First-principles data

- tetragonal KReO4 (#141): DFT-r2SCAN volume of the conventional unit cell (Z = 4) 463.4 Å³